DFT results

- (001) orthorhombic V₂Ni₃ surface [#63], 4.1 Å thick layer: PBEsol+DMFT electronic heat capacity coefficient γ 37.305 mJ/(mol K²)
- orthorhombic Sm₃Ir [#62]: r2SCAN (remark: 4f levels left out) states at Fermi level 0.96 per eV per atom, unenhanced Sommerfeld coefficient 9.00 mJ/(mol K²), density 9.37 g/cm³, net moment without 4f moments 0.33 μB per formula unit, states at Fermi level with spin-orbit coupling 0.87 per eV per atom
- tetragonal AgFe₂GaTe₄ [#121]: r2SCAN+rVV10 vibrational entropy (50 K) 64.0 J/(mol K), vibrational entropy (100 K) 145.6 J/(mol K), vibrational entropy (200 K) 262.4 J/(mol K), vibrational entropy (298 K) 337.6 J/(mol K), vibrational entropy (600 K) 473.6 J/(mol K), vibrational entropy (1000 K) 575.2 J/(mol K)
- tetragonal WCr₄ [#87]: PBEsol+DMFT electronic heat capacity coefficient γ 9.345 mJ/(mol K²)
- tetragonal La₃V₂N₆ [#139]: PBEsol+DMFT electronic heat capacity coefficient γ 6.65 mJ/(mol K²)
- hexagonal Ti₂ScN [#194]: PBEsol+DMFT electronic heat capacity coefficient γ 12.404 mJ/(mol K²)
- BaSr3Ni [Pm-3m]: r2SCAN energy above hull 77 meV/atom, cohesive energy 2.36 eV/atom, states at Fermi level 0.69 per eV per atom, unenhanced Sommerfeld coefficient 8.15 mJ/(mol K²), density 3.37 g/cm³
- Tl2Ti2O7 [C2/m]: a learned potential, harmonic, on a structure that the potential relaxed and DFT didn't ratio of the lowest phonon gap's upper edge to its lower (1 if there is no gap) by a learned potential 1.06, zero-point energy by a learned potential 63.3 meV per atom, vibrational entropy at 298 K by a learned potential 249 J/(mol K)
- orthorhombic Mg₃Au₃Ga₈ [#71]: r2SCAN energy above hull 99 meV/atom, cohesive energy 2.91 eV/atom, states at Fermi level 0.19 per eV per atom, unenhanced Sommerfeld coefficient 6.3 mJ/(mol K²), density 8.04 g/cm³, formation energy with spin-orbit coupling -0.197 eV/atom
- tetragonal Ti₃Zn₂Ge [#123]: PBEsol+DMFT electronic heat capacity coefficient γ 19.836 mJ/(mol K²)
- BaCr5Se8 [C2/m]: r2SCAN energy above hull 25 meV/atom, cohesive energy 3.87 eV/atom, states at Fermi level 0.32 per eV per atom, unenhanced Sommerfeld coefficient 10.6 mJ/(mol K²), density 5.63 g/cm³
- hexagonal Ta₆FeP₂ [#189], +2.25% shear deformation between [11̄00] and [112̄0]: PBEsol+DMFT electronic heat capacity coefficient γ 17.820 mJ/(mol K²)
- Ca2Ni3Ga [P63/mmc]: r2SCAN energy above hull 46 meV/atom, cohesive energy 3.75 eV/atom, states at Fermi level 0.60 per eV per atom, unenhanced Sommerfeld coefficient 8.52 mJ/(mol K²), density 5.62 g/cm³
- hexagonal Ti₃MnAl₃Ge₂ [#189]: r2SCAN energy above hull 121 meV/atom, cohesive energy 4.41 eV/atom, states at Fermi level 0.34 per eV per atom, unenhanced Sommerfeld coefficient 7.20 mJ/(mol K²), density 5.07 g/cm³
- pure Ni₃Sb: r2SCAN volume change on forming from the elements -20.6 %, heat of formation -38.88 kJ/mol, energy above competing phases 10.4 kJ/mol, Young's modulus 160 GPa, bulk modulus 188 GPa, shear modulus 59 GPa
- orthorhombic Zr₄NiGa₃ [#25]: r2SCAN energy above hull 61 meV/atom, cohesive energy 5.09 eV/atom, states at Fermi level 0.76 per eV per atom, unenhanced Sommerfeld coefficient 14.40 mJ/(mol K²), density 7.04 g/cm³
- orthorhombic TaNiPd₂ [#59]: r2SCAN energy above hull 44 meV/atom, cohesive energy 5.59 eV/atom, states at Fermi level 0.52 per eV per atom, unenhanced Sommerfeld coefficient 4.84 mJ/(mol K²), density 13.21 g/cm³, formation energy with spin-orbit coupling -0.393 eV/atom
- tetragonal Zr₂Ru₅AlB₂ [#127]: r2SCAN energy above hull 0.0 meV/atom, cohesive energy 6.61 eV/atom, states at Fermi level 0.54 per eV per atom, unenhanced Sommerfeld coefficient 12.8 mJ/(mol K²), density 9.19 g/cm³
- hexagonal BaAuGa [#187]: r2SCAN energy above hull 63 meV/atom, cohesive energy 3.44 eV/atom, states at Fermi level 0.43 per eV per atom, unenhanced Sommerfeld coefficient 3.06 mJ/(mol K²), density 7.90 g/cm³, formation energy with spin-orbit coupling -0.687 eV/atom
- Ti4Nb2In3 [C2/m]: r2SCAN energy above hull 74 meV/atom, cohesive energy 4.45 eV/atom, states at Fermi level 0.67 per eV per atom, unenhanced Sommerfeld coefficient 14.13 mJ/(mol K²), density 7.06 g/cm³
- orthorhombic Ta₆Mo₅Au [#71]: r2SCAN energy above hull 16 meV/atom, cohesive energy 6.79 eV/atom, states at Fermi level 0.49 per eV per atom, unenhanced Sommerfeld coefficient 13.9 mJ/(mol K²), density 14.53 g/cm³, formation energy with spin-orbit coupling -0.194 eV/atom
- MgNiSn [P4/nmm]: r2SCAN energy above hull 49 meV/atom, cohesive energy 3.43 eV/atom, states at Fermi level 0.57 per eV per atom, unenhanced Sommerfeld coefficient 3.99 mJ/(mol K²), density 6.05 g/cm³, formation energy with spin-orbit coupling -0.225 eV/atom
- BaPdSi2 [Cmcm]: r2SCAN energy above hull 106 meV/atom, cohesive energy 4.41 eV/atom, states at Fermi level 0.55 per eV per atom, unenhanced Sommerfeld coefficient 5.20 mJ/(mol K²), density 5.63 g/cm³
- rhombohedral LaInPO [#166]: r2SCAN vibrational entropy (50 K) 12.4 J/(mol K), vibrational entropy (100 K) 38.8 J/(mol K), vibrational entropy (200 K) 85.6 J/(mol K), vibrational entropy (298 K) 120.0 J/(mol K), vibrational entropy (600 K) 185.6 J/(mol K), vibrational entropy (1000 K) 236.0 J/(mol K)
- tetragonal PdNi₂Al [#123], -0.5% [001] uniaxial strain: PBEsol+DMFT electronic heat capacity coefficient γ 22.068 mJ/(mol K²)
- monoclinic NaSbF₄ (sodium tetrafluoroantimonate) [#14]: r2SCAN+rVV10 vibrational entropy (50 K) 23.4 J/(mol K), vibrational entropy (100 K) 60.0 J/(mol K), vibrational entropy (200 K) 125.4 J/(mol K), vibrational entropy (298 K) 174.6 J/(mol K), vibrational entropy (600 K) 271.2 J/(mol K), vibrational entropy (1000 K) 346.2 J/(mol K)
- Ni5CdAs [P4/mmm]: PBEsol+DMFT electronic heat capacity coefficient γ 15.071 mJ/(mol K²)
- orthorhombic Y₄Pt₃Au [#25]: r2SCAN energy above hull 7 meV/atom, cohesive energy 5.87 eV/atom, states at Fermi level 0.65 per eV per atom, unenhanced Sommerfeld coefficient 12.32 mJ/(mol K²), density 10.48 g/cm³, formation energy with spin-orbit coupling -1.236 eV/atom
- Co₄₂Fe₂₃Si₁₄B₂₁ glass (at.%): r2SCAN (remark: a learned potential made the glass) vibrational entropy at 300 K 2.75 k_B per atom, zero-point energy 53.8 meV/atom
- amorphous Si₅₀C₃₆N₁₄ (2.302 g/cm3): r2SCAN+rVV10 (remark: a learned potential made the glass) vibrational entropy at 300 K 1.43 k_B per atom, zero-point energy 95.6 meV/atom
- monoclinic Nb₉MoO₂₅ [#5]: r2SCAN+U energy above hull 15 meV/atom, states at Fermi level 0.16 per eV per atom, unenhanced Sommerfeld coefficient 12.9 mJ/(mol K²), density 4.58 g/cm³
- SrAg6Zn2 [P4/mmm]: r2SCAN energy above hull 46 meV/atom, cohesive energy 2.55 eV/atom, states at Fermi level 0.34 per eV per atom, unenhanced Sommerfeld coefficient 7.29 mJ/(mol K²), density 8.23 g/cm³